Computed values

Compound  Symmetry  Theory  Lowest zone-centre optic mode frequency (negative when imaginary) [cm^-1]
InTaO4  Cmmm  HISS  57.14